DFT results

P on the O site (P_O) in delafossite copper indium oxide (1/14 substitution) was studied in DFT (PBEsol), where its substitutional energy equals 4.49 eV.
V substituting for Zr in Zr2PtGa2 (P4/mbm) (1 in 12) was studied in r2SCAN meta-GGA (remark: doubtful: it includes the strain energy of another functional's geometry), where its substitutional energy equals 1.46 eV.